formula; symmetry; functional; remark; result
AgCo₆; C2/m; PBEsol; another spin order may be lower; total spin moment per formula unit 9.82 μB
chromium vanadate (CrVO₄); Pmn2₁; r²SCAN+U; -; total magnetic moment per formula unit 3.0 μB
InLa₃Te₂; C2/m; r²SCAN; -; net magnetic moment 0.00 μB/formula unit
TiMnAgS₄; Imma; HISS; -; net moment 0.00 μB per formula unit
Mg3ZnBeTe5; P21; r²SCAN+rVV10; -; net magnetic moment 0.00 μB per formula unit
Pt₂CoSc₃; P4/mmm; PBEsol; -; magnetic moment per formula unit 0.39 μB
GaFeGe; Fddd; r²SCAN; -; total spin moment 1.94 μB/formula unit
Cu₃Ti; Pm-3m; LDA; -; total spin moment 0.06 μB per formula unit